First-principles data

r2SCAN predicts that Mo2 P1 Sb1 (space group P-6m2) has a unit cell volume of 67.34 Å³ and a number of formula units Z of 1.
r2SCAN predicts that C2 Nb1 Si1 Ti2 (space group P63mc) has a conventional cell volume of 147.2 Å³ and a number of formula units Z of 2.
r2SCAN gives NbP (niobium phosphide) (space group I41md) a unit cell volume of 127.4 Å³ and a number of formula units Z of 4.
HSE06 gives RaSn3O4 (space group P-62c) a unit-cell volume of 326.1 Å³ and a number of formula units Z of 2.
r2SCAN+rVV10 predicts that As1 In4 P3 (space group Pmn21) has a unit-cell volume of 417.8 Å³, a number of formula units Z of 2 and a volume per atom of 26.11 Å³.
rev-vdW-DF2 predicts that rock-salt MgSe (space group Fm-3m) has a unit cell volume (Z = 4) of 170.5 Å³ and a volume per atom of 21.31 Å³.
vdW-DF2 gives Ir2 Rh1 Te8 (space group P-1) a unit-cell volume of 325.6 Å³ and a number of formula units Z of 1.
SOGGA11 predicts that Ni2 Si2 V1 (space group P4/mbm) has a volume of the unit cell of 124.9 Å³, a number of formula units Z of 2 and a volume per atom of 12.49 Å³.